Calculated properties

Mg3IrO6 [R-3] / HSE06 / cell volume (hexagonal axes, Z = 6): 647.4 Å³
CsCl-type GaRu / r2SCAN / unit-cell volume: 27.03 Å³ / number of atoms in the cell: 2
MgPt2In [P4/mmm] / PBEsol / volume of the conventional unit cell: 65.13 Å³ / number of formula units Z: 1
Gd(NO3)(OH)2 [P21] / HSE06 / unit cell volume (18 atoms): 186.3 Å³
trigonal C4SiTaTi2 [P3m1, no. 156] / r2SCAN / unit cell volume (Z = 1): 101.6 Å³ / volume per atom: 12.70 Å³
rhombohedral Ca2Pt3Au intermetallic [R-3m, no. 166] / AM05 / cell volume V (hexagonal axes, 18 atoms): 338.3 Å³
In2Sn7 [P-31m] / PET-MAD-S 1.6 (machine-learned potential) / cell volume V: 242.1 Å³ / number of atoms in the cell: 9 / volume per atom: 26.90 Å³
cubic As4Ge3 [I-43d, no. 220] / PBEsol / cell volume V: 618.3 Å³ / number of atoms in the cell: 28
tetragonal Ti2Nb2Ru intermetallic [I4/mmm, no. 139] / PBEsol / volume of the unit cell (10 atoms): 158.2 Å³
monoclinic ClI5IrP3Rh2 [Cm, no. 8] / vdW-DF2 / conventional cell volume (Z = 2): 676.0 Å³
monoclinic cesium trichlorostannate / r²SCAN+rVV10 / cell volume (20 atoms): 661.6 Å³ / volume per atom: 33.08 Å³
orthorhombic Ba4In2Se5Te2 [Imm2, no. 44] / r2SCAN / cell volume (Z = 2): 1092 Å³
monoclinic AgNaO6P2 [C2/c, no. 15] / r2SCAN / unit-cell volume: 496.4 Å³ / number of atoms in the cell: 40
tetragonal Mn3CoFe6Ni6 intermetallic [I4mm, no. 107] / MACE-MPA-0 (machine-learned potential) / unit cell volume: 371.5 Å³ / number of formula units Z: 2 / volume per atom: 11.61 Å³
orthorhombic AlAsS3Sc3 [Immm, no. 71] / HSE06 / unit cell volume: 292.5 Å³ / number of formula units Z: 2
tetragonal TiAgAl2 intermetallic [I-4m2, no. 119] / PBE / unit-cell volume: 132.3 Å³ / number of atoms in the cell: 8